Computed values

r²SCAN+rVV10 run on BiIn2S4 (space group Imma, #74) finished: colour CIELAB (L*) = 56, colour CIELAB (a*) = 1, colour CIELAB (b*) = -7, colour CIELAB (C*) = 7
r²SCAN run on VPdCu (space group P4/nmm, #129) finished: magnetisation = 0.16 T, spin polarisation at Fermi level = 25 %
DFT-LDA run on Cd5Sn3Se8 (space group R-3m), +3% biaxial strain in the (0001) plane finished: calculated band gap = 0.00 eV
r²SCAN with HSE06 band edges run on Ba2SrTeO6 (space group R-3, #148), H in an interstitial position finished: zero phonon line (hole capture at charge -1) = 3.64 eV, relaxation energy (hole capture at charge -1) = 1.23 eV, mean phonon energy (hole capture at charge -1) = 65 meV, lower bound on the Huang Rhys factor (hole capture at charge -1) = 19.0, emission peak if radiative (hole capture at charge -1) = 2.41 eV
GGA-PBEsol run on ScY2N3 (space group Immm, #71) finished: bulk modulus = 181 GPa
r²SCAN with spin–orbit coupling run on Hf5CoZn4 (space group P4/mmm, #123) finished: spin magnetisation = 0.09 T
OFR2 run on TiFeCoSi (space group P4222, #93) (remark: doubtful: it includes the strain energy of another functional's geometry) finished: formation energy = -0.51 eV per atom
r²SCAN run on Hf2RhCu (space group P4/mmm, #123) finished: states at the Fermi level per eV per atom of its element (Hf 5d) = 1.20, states at the Fermi level per eV per atom of its element (Rh 4d) = 0.66, states at the Fermi level per eV per atom of its element (Cu 3d) = 0.27
HSE06 with spin–orbit coupling run on InxAl1−xAs (x = 0.0625)/GaAs1−xSbx (x = 0.25) heterojunction, pseudomorphic on In0.125Ga0.875As(001) finished: electron barrier from the first layer into the second = -0.190 eV, hole barrier from the first layer into the second = -0.861 eV, calculated first layer's gap = 1.954 eV, calculated second layer's gap = 0.903 eV
HSE run on Bi3.571Sb0.429GeTe7 (space group P-3m1, #164), substitutionally disordered alloy finished: calculated gap bowing = -0.01 eV
r²SCANh run on zinc-blende GaAs (space group F-43m) finished: magnetic moment = 0.00 μB per atom
r²SCAN+U shifted to the HSE06 gap run on Mo2(PO4)3 (space group P-1, #2) finished: refractive index at 589 nm (at 59° from b) = 1.96, refractive index at 589 nm (at 52° from a) = 2.04, refractive index at 589 nm (at 30° from c) = 2.12
r²SCAN run on CaRh2GeSi (space group I4mm, #107) finished: volume = 17.2 Å³ per atom
r²SCAN run on LaCuAlGe2 (space group I-4m2, #119) finished: interband ε2 (0.5 eV) = 44, interband ε2 (0.75 eV) = 36, interband ε2 (1 eV) = 27, interband ε2 (1.25 eV) = 21, interband ε2 (1.5 eV) = 24, interband ε2 (2 eV) = 24
r²SCAN run on Ti3VAl2 (space group Cmmm, #65) finished: magnetisation = 0.098 T, spin polarisation at Fermi level = -68 %
r²SCAN run on Ra2AlCmO5 (space group P21/m) finished: energy above hull = 0.0 meV/atom, cohesive energy = 5.87 eV/atom, density = 8.56 g/cm³, net moment = 0.00 μB per formula unit, formation energy with spin-orbit coupling = -3.145 eV/atom